Computed values

Q: What does r2SCAN give for rhombohedral In₃AlAs₃P in R3m, no. 160?
A: The conventional cell volume (hexagonal axes) is 631.9 Å³ and the number of formula units Z is 3.

Q: What does r2SCAN give for Ca2ZnSO6 in R-3?
A: The conventional cell volume (hexagonal axes) is 303.6 Å³, the number of atoms in the cell is 30 and the volume per atom is 10.12 Å³.

Task: estimate the r2SCAN result for WMn2GaB4 in Pmmm (remark: doubtful).
Answer: conventional cell volume 74.53 Å³ and number of atoms in the cell 8

Q: What does EAM (force field) give for hexagonal Ti₂FeAl₃ in P6₃/mmc, no. 194 (remark: doubtful: it relaxed to a cell whose proportions differ from the given one's by over 8%)?
A: The conventional cell volume (Z = 2) is 191.1 Å³.

Q: What does r2SCAN+rVV10 give for rhombohedral CuGeAsSe in R3m, no. 160?
A: The conventional cell volume (hexagonal axes, 12 atoms) is 257.6 Å³ and the volume per atom is 21.47 Å³.

Q: What does GFN1-xTB (tight binding) give for monoclinic Sn₂Ge₃Si₇ in Cm, no. 8?
A: The conventional cell volume (Z = 2) is 573.4 Å³.

Q: What does r2SCAN give for monoclinic Cu₂CdSnS₂Se₂ in C2, no. 5?
A: The conventional cell volume is 730.9 Å³ and the number of atoms in the cell is 32.

Task: estimate the CHGNet 0.3.0 (machine-learned potential) result for tetragonal YNi₂Ge₂ in I4/mmm, no. 139.
Answer: conventional cell volume (10 atoms) 162.1 Å³ and volume per atom 16.21 Å³